Simulation summary

hcp magnesium
functional: PET-MAD-S 1.6 (machine-learned potential)
conventional cell volume: 45.53 Å³
number of atoms in the cell: 2

Ba<sub>3</sub>CrN<sub>4</sub> in Pbca
functional: r2SCAN
conventional cell volume: 1272 Å³
number of formula units Z: 8

ScAuO2 in R-3m
functional: vdW-DF-cx
conventional cell volume (hexagonal axes): 164.2 Å³
number of formula units Z: 3

Al<sub>5</sub>Fe<sub>4</sub>Nb in Amm2
functional: PBEsol
conventional cell volume: 251.8 Å³
number of atoms in the cell: 20

CsSrAlI6 in P312
functional: PBEsol
conventional cell volume: 440.8 Å³
number of atoms in the cell: 9
volume per atom: 48.98 Å³

Hg<sub>2</sub>MgS<sub>4</sub>Zn in I-42m
functional: PBEsol
conventional cell volume: 367.3 Å³
number of atoms in the cell: 16

Ir<sub>2</sub>Pt in P-3m1
functional: r2SCAN+SOC
conventional cell volume (3 atoms): 43.75 Å³

Ca<sub>4</sub>InN<sub>2</sub>Sn in Amm2
functional: r2SCAN
conventional cell volume: 347.7 Å³
number of atoms in the cell: 16
volume per atom: 21.73 Å³

BrCoF in P2<sub>1</sub>/m
functional: rVV10
conventional cell volume: 107.3 Å³
number of atoms in the cell: 6

HfP<sub>2</sub>ScTi<sub>2</sub> in P4mm
functional: r2SCAN+SOC
conventional cell volume (6 atoms): 97.34 Å³

ThCr2Si2-type BaCu<sub>2</sub>S<sub>2</sub>
functional: r2SCAN+rVV10
conventional cell volume: 187.9 Å³
number of atoms in the cell: 10

alpha-beryllium sulfate
functional: r2SCAN+D3
conventional cell volume: 136.0 Å³
number of atoms in the cell: 12

CuP<sub>4</sub>Pd<sub>3</sub>Sr<sub>2</sub> in P-4m2
functional: r2SCAN
conventional cell volume (10 atoms): 179.3 Å³
volume per atom: 17.93 Å³

Ba(IO<sub>3</sub>)<sub>2</sub>·H<sub>2</sub>O in P-1
functional: r2SCAN
conventional cell volume: 359.5 Å³
number of formula units Z: 2

O<sub>8</sub>ScTa<sub>2</sub>Y in P2
functional: r2SCAN
conventional cell volume: 146.8 Å³
number of formula units Z: 1

Hf<sub>2</sub>N<sub>4</sub>TiZr in P2/m
functional: LAK
conventional cell volume: 92.11 Å³
number of atoms in the cell: 8

SnO in Pmn21
functional: r2SCAN+rVV10
conventional cell volume: 75.52 Å³
number of atoms in the cell: 4
volume per atom: 18.88 Å³

Hg<sub>2</sub>SeTe<sub>4</sub>Zn<sub>3</sub> in Imm2
functional: LDA
conventional cell volume: 569.5 Å³
number of formula units Z: 2

AsC<sub>4</sub>HfZr<sub>4</sub> in I4/mmm
functional: PBEsol
conventional cell volume: 282.3 Å³
number of formula units Z: 2

Ga<sub>4</sub>Mn<sub>2</sub>Zr in I4/mmm
functional: r2SCAN
conventional cell volume: 217.3 Å³
number of formula units Z: 2

Ca<sub>3</sub>GeO<sub>5</sub> in P-43m
functional: rigid-ion Morse (force field)
conventional cell volume: 133.5 Å³
number of atoms in the cell: 9
volume per atom: 14.83 Å³

GeO<sub>3</sub>Si in R-3
functional: HSE06+D3
conventional cell volume (hexagonal axes, Z = 6): 369.3 Å³
volume per atom: 12.31 Å³

SrZn3 in R-3m
functional: r2SCAN+SOC
conventional cell volume (hexagonal axes, Z = 3): 270.2 Å³

Mg<sub>3</sub>STe<sub>5</sub>Zn<sub>3</sub> in P3m1
functional: PET-OMat-S+D3(BJ) (machine-learned potential)
conventional cell volume: 344.0 Å³
number of formula units Z: 1
volume per atom: 28.67 Å³

Br<sub>3</sub>ClF<sub>2</sub>Rb<sub>2</sub> in P4mm
functional: r2SCAN
conventional cell volume (Z = 1): 234.4 Å³

Ga<sub>2</sub>In<sub>2</sub>SSe<sub>3</sub> in R3m
functional: rVV10
conventional cell volume (hexagonal axes): 652.6 Å³
number of formula units Z: 3
volume per atom: 27.19 Å³

Bi<sub>2</sub>Se<sub>4</sub>Sr in R-3m
functional: r2SCAN+rVV10
conventional cell volume (hexagonal axes): 619.7 Å³
number of atoms in the cell: 21
volume per atom: 29.51 Å³

WRe3 in P-6m2
functional: r2SCAN
conventional cell volume: 60.28 Å³
number of formula units Z: 1

O<sub>6</sub>TiY<sub>3</sub> in Cm
functional: PBE
conventional cell volume (Z = 2): 281.0 Å³

AlB2N3 in I-4m2
functional: SevenNet-0 (machine-learned potential)
conventional cell volume: 88.43 Å³
number of formula units Z: 2
volume per atom: 7.369 Å³

K2NiF4-type potassium tetrafluorocobaltate(II)
functional: r2SCAN
conventional cell volume: 214.2 Å³
number of formula units Z: 2

SnSi4C in Imm2
functional: PET-OMat-S (machine-learned potential)
conventional cell volume (12 atoms): 225.5 Å³